Computed values

With DFT (r2SCAN), we obtain for TlVO2(TeO3) (Pna21) a theoretical least direct gap of 2.65 eV and a theoretical band gap with spin-orbit coupling of 2.63 eV.
Calculations on Mg2Ga2SeS4 (P-3m1, #164) with r²SCAN+rVV10 yield a bulk modulus of 46 GPa.
Calculations on Co2TeO6 (P42/mnm) (at 600 K) with r²SCAN+U yield a frequency below which heat is carried in 100 nm grains (50%) of 143 cm-1 and a frequency below which heat is carried in 100 nm grains (90%) of 311 cm-1.
With r²SCAN+rVV10, we obtain for amorphous Sn64In17Si10W9 oxide (remark: a learned potential made the glass) a harmonic heat capacity (500 K) of 0.447 J/(g K) and a harmonic heat capacity (600 K) of 0.464 J/(g K).
Calculations on theta-CuGa2 (P4/mmm, #123) (spin-orbit: if heavy) with DFT (r2SCAN) yield a phonon-limited resistivity at 300 K along the best direction in r2SCAN, with any correction for spin-orbit coupling of 6.56 μΩ cm, a ratio of the highest to the lowest resistivity by direction in r2SCAN, with any correction for spin-orbit coupling of 1.45, a phonon-limited resistivity at 77 K by Ziman's formula in r2SCAN, with any correction for spin-orbit coupling of 1.30 μΩ cm, a rise of the phonon-limited resistivity with temperature at 300 K in r2SCAN, with any correction for spin-orbit coupling of 0.354 % per K, a Drude lifetime of the electrons at 300 K in r2SCAN, with any correction for spin-orbit coupling of 10.7 fs and a plasma energy in r2SCAN, with any correction for spin-orbit coupling of 7.91 eV.
With r²SCAN+U, we obtain for Y2AlVO6 (P21/c) a highest phonon frequency of 722 cm-1, a mean phonon frequency of 377 cm-1, a Debye temperature of the mean phonon frequency of 724 K, a widest phonon gap of 31 cm-1, a zero point energy of 70.2 meV/atom and an isochoric specific heat at 298 K of 0.531 J/(g K).
Calculations on Ca3(BO3)2 (P-1, #2) with DFT (r2SCAN) yield a shear modulus of 45.7 GPa, a Young's modulus of 117 GPa, a Poisson ratio of 0.28, a density of 3.09 g/cm³, a hydrostatic bulk modulus of 87.9 GPa and a universal anisotropy index of 2.1. When Ca3(BO3)2 (R-3c) is measured, the density is 3.1 g/cm³.
Calculations on Tl2SiSe3 (P-1) (-1.6% biaxial strain in the (001) plane) with DFT (PBEsol) yield a theoretical band gap of 1.14 eV. Experimentally, unstrained Tl2SiSe3 (phase not stated) has a band gap of 2.1 eV.
Calculations on Cs2PuI6 (Fm-3m, #225) with r²SCAN+U yield an energy above hull of 11 meV/atom and a density of 4.86 g/cm³.
With r²SCAN+U, we obtain for MgMnO2 (R-3m, #166) a nearest neighbours (Mg–O) of 2.12 Å and a nearest neighbours (Mn–O) of 2.21 Å.
Calculations on RbMnTiCl6 (C2/c, #15) with r²SCAN+U+rVV10 yield an effective density of valence states at 300 K of 5.3e+20 per cm³, a distance to the next valence band of its spin of 0.00 eV and a distance to the valence top of the other spin of 1.92 eV.
With DFT (r2SCAN), we obtain for MgZn7Se8 (F-43m, #216) a mean Bader basin volume (Mg) of 6.5 Å³, a mean Bader basin volume (Zn) of 14.8 Å³ and a mean Bader basin volume (Se) of 32.6 Å³.